Calculations on a complex of an O-on-N substitution and a Si-on-Al substitution in w-AlN with r²SCAN yield a binding energy Eb ((O_N–Si_Al)[2+] from O_N[+] + Si_Al[+], positive = bound) of -1.11 eV and a binding energy Eb ((O_N–Si_Al)[0] from O_N[-] + Si_Al[+], positive = bound) of 1.58 eV.